PET-OMat-S+D3(BJ) (machine-learned potential) run on rhombohedral LiScSe2 in No. 160 finished: cell volume (hexagonal axes, 12 atoms) = 304.0 Å³
N12 run on hexagonal HfPd2 in No. 191 finished: cell volume (Z = 1) = 49.90 Å³
DFT-r2SCAN run on tetragonal LaAu2GaSn in No. 129 finished: cell volume (10 atoms) = 225.3 Å³, volume per atom = 22.53 Å³
DFT-r2SCAN run on trigonal GaSc2B3Sb6 in No. 156 finished: cell volume (12 atoms) = 276.6 Å³
MS-B86bl run on Pd7Cd in Fm-3m finished: cell volume (32 atoms) = 487.3 Å³
DFT-PBEsol run on rhombohedral CuInO3 in No. 160 finished: cell volume (hexagonal axes, Z = 3) = 169.6 Å³, volume per atom = 11.31 Å³
vdW-DF2 run on monoclinic Mo2SeTe3 in No. 6 finished: cell volume = 171.2 Å³, number of atoms in the cell = 6, volume per atom = 28.53 Å³
GFN1-xTB (tight binding) run on rock-salt AlP finished: cell volume = 138.7 Å³, number of atoms in the cell = 8, volume per atom = 17.34 Å³